K₂Pb₂AsSb (space group P3m1), neutral Sbᵢ center, 24 atoms per supercell / DFT (r2SCAN) / max. displacement of host atoms: 1.700 Å
Zr₃Pt₄Si₄ (space group Immm), neutral Bᵢ center, 33 atoms per supercell / DFT (r2SCAN) / max. displacement of host atoms: 0.396 Å
Pb6S2SeTe3 (space group C2), neutral O interstitial, 36-atom cell / DFT (r2SCAN) / max. displacement of host atoms: 0.529 Å
isokite (CaMgPO₄F), neutral V_F center, 32 atoms per supercell / DFT (r2SCAN) / max. displacement of host atoms: 0.108 Å